Calculated properties

SnCu4SiS6 in Cm, No. 8 was studied in SevenNet-0+D3(BJ) (machine-learned potential), where its unit-cell volume equals 438.5 Å³ and its number of formula units Z equals 2.
ThPtC6 in P-3m1 was studied in r2SCAN, where its cell volume V (Z = 2) equals 198.4 Å³.
Within PET-OMAD-S (machine-learned potential), GaAl3P2As2 in Pm, No. 6 is found to have a volume of the unit cell of 172.6 Å³ and a number of atoms in the cell of 8.
Ca2PaNpO8 in P2/m was studied in r2SCAN, where its unit cell volume equals 154.0 Å³ and its number of atoms in the cell equals 12.
ordered Hg0.2Cd0.8Se in I-4, No. 82 was studied in PBEsol, where its volume of the conventional unit cell equals 565.3 Å³ and its number of atoms in the cell equals 20.
ScSbSe3 in P21/m, No. 11 was studied in HSE06+D3(BJ), where its unit-cell volume equals 247.7 Å³, its number of atoms in the cell equals 10 and its volume per atom equals 24.77 Å³.
IrBiK2O6 in Fm-3m, No. 225 was studied in r2SCAN, where its conventional cell volume equals 590.0 Å³ and its number of formula units Z equals 4.
Within r²SCAN+U, VMnNaO4 in Pnma, No. 62 is found to have a cell volume V of 346.4 Å³, a number of atoms in the cell of 28 and a volume per atom of 12.37 Å³.
TaBa3Se5 in P63/mcm, No. 193 was studied in r2SCAN, where its volume of the unit cell equals 517.9 Å³, its number of atoms in the cell equals 18 and its volume per atom equals 28.77 Å³.
SnSi7 in Cm was studied in PBEsol, where its conventional cell volume equals 345.1 Å³ and its number of formula units Z equals 2.
Within r2SCAN, TiMoCSi in R3m is found to have a unit cell volume (hexagonal axes, 12 atoms) of 156.6 Å³ and a volume per atom of 13.05 Å³.
Within PBE, Ag2As2S3Te3 in Cm, No. 8 is found to have a cell volume of 546.3 Å³ and a number of formula units Z of 2.
AgSi2As3 in Cc, No. 9 was studied in PET-MAD-S 1.6 (machine-learned potential), where its unit cell volume equals 538.4 Å³ and its number of formula units Z equals 4.
ordered TaTe1.5Se0.5 in P-6m2, No. 187 was studied in r²SCAN+rVV10, where its unit cell volume (12 atoms) equals 314.6 Å³.
Within PBEsol, SrSc2O4 in Pnma is found to have a unit cell volume of 342.8 Å³ and a number of formula units Z of 4.
Within optB88-vdW, MnPtNi2 in P4/mmm, No. 123 is found to have a unit cell volume of 50.56 Å³ and a number of atoms in the cell of 4.
Hf4CN3 in R-3m was studied in r2SCAN, where its unit cell volume (hexagonal axes) equals 284.2 Å³, its number of formula units Z equals 3 and its volume per atom equals 11.84 Å³.
Within r²SCAN+SOC, AlHg2CuS4 in I-42m, No. 121 is found to have a cell volume (16 atoms) of 348.3 Å³.
Within LAK, fcc Ca is found to have a cell volume V (4 atoms) of 172.2 Å³.
Pd3PtIn4 in Im-3m was studied in r2SCAN, where its conventional cell volume equals 279.8 Å³, its number of atoms in the cell equals 16 and its volume per atom equals 17.49 Å³.
Within r²SCAN+rVV10, Zn6SeSTe4 in I222, No. 23 is found to have a unit cell volume of 557.5 Å³, a number of formula units Z of 2 and a volume per atom of 23.23 Å³.
AgLa3N3 in P4/mmm, No. 123 was studied in MACE-MPA-0 (machine-learned potential), where its unit cell volume equals 131.7 Å³ and its number of atoms in the cell equals 7.
Tl3Cu2O4 in C2/c was studied in r²SCAN+U, where its unit cell volume (36 atoms) equals 623.5 Å³.
Within r2SCAN, RhRuCaC2 in I-4m2, No. 119 is found to have a unit cell volume (Z = 2) of 140.4 Å³ and a volume per atom of 14.04 Å³.
Within r2SCAN, PdNi3TiZr2As4 in Pm, No. 6 is found to have a unit cell volume of 177.9 Å³ and a number of atoms in the cell of 11.
Within PET-OMAD-S (machine-learned potential), Ga3In5As8 in R3m, No. 160 is found to have a volume of the unit cell (hexagonal axes) of 1258 Å³, a number of formula units Z of 3 and a volume per atom of 26.21 Å³.
MgBeGeSe4 in I-4 was studied in r²SCAN+rVV10, where its volume of the unit cell equals 326.5 Å³, its number of formula units Z equals 2 and its volume per atom equals 23.32 Å³.
LaPbTlF6 in Imm2, No. 44 was studied in r2SCAN, where its unit cell volume equals 325.4 Å³ and its number of atoms in the cell equals 18.
Bi2O2S in Pnnm was studied in r2SCAN, where its volume of the conventional unit cell (Z = 2) equals 180.6 Å³.
Cu2WHf5 in Fmmm, No. 69 was studied in MACE-MPA-0 (machine-learned potential), where its cell volume equals 601.2 Å³, its number of formula units Z equals 4 and its volume per atom equals 18.79 Å³.
B2SbAs in Pm was studied in PBEsol, where its unit-cell volume equals 188.8 Å³ and its number of atoms in the cell equals 12.
Within r²SCAN+rVV10, GaGe3Cl7 in C2/m is found to have a unit cell volume of 524.3 Å³ and a number of atoms in the cell of 22.